compound, symmetry, theory, average phonon frequency of the Sr atoms [cm⁻¹], average phonon frequency of the Sb atoms [cm⁻¹], average phonon frequency of the P atoms [cm⁻¹], average phonon frequency of the O atoms [cm⁻¹]
Sr₄SbPO, #107, r2SCAN+rVV10, 113, 96, 179, 338